First-principles data

* ZrSi2N4 (P-3m1): r2SCAN meta-GGA magnetic moment 0.00 μB per formula unit